Ca2Y2O5 (space group C2/m) was studied in r2SCAN meta-GGA, where its volume of the unit cell equals 518.0 Å³ and its number of atoms in the cell equals 36.
Rb2SeCl4 (space group I4/mmm) was studied in r2SCAN meta-GGA, where its volume of the unit cell equals 468.0 Å³ and its number of formula units Z equals 2.
MoV2B4 (space group Immm) was studied in PET-OMat-S (machine-learned potential), where its volume of the unit cell (14 atoms) equals 125.3 Å³ and its volume per atom equals 8.952 Å³.
zirconium(IV) silicate (space group P2_1/m) was studied in DFT (PBEsol), where its volume of the unit cell equals 128.9 Å³ and its number of formula units Z equals 2.
Within r2SCAN meta-GGA, Cu4Ag3Rh (space group P2/m) is found to have a volume of the unit cell of 112.3 Å³, a number of formula units Z of 1 and a volume per atom of 14.03 Å³.
Zr2LaKS6 (space group C2/m) was studied in r2SCAN meta-GGA, where its volume of the unit cell (Z = 2) equals 608.0 Å³.
Within DFT (PBEsol), Pb5SnSeTe5 (space group Pm) is found to have a volume of the unit cell of 385.9 Å³, a number of formula units Z of 1 and a volume per atom of 32.16 Å³.
AuCs3I2 (space group Immm) was studied in optPBE-vdW, where its volume of the unit cell equals 671.7 Å³ and its number of formula units Z equals 2.
Within mBEEF, CoV7 (space group Pm-3) is found to have a volume of the unit cell of 102.2 Å³ and a number of atoms in the cell of 8.
Within r2SCAN meta-GGA, LaAgMg2 (space group Fm-3m) is found to have a volume of the unit cell (16 atoms) of 378.4 Å³.
ZnSrLiF6 (space group P312) was studied in r2SCAN meta-GGA, where its volume of the unit cell (Z = 1) equals 119.5 Å³ and its volume per atom equals 13.27 Å³.
Within optB88-vdW, Ru2Al3 (space group P-3m1) is found to have a volume of the unit cell of 78.20 Å³, a number of atoms in the cell of 5 and a volume per atom of 15.64 Å³.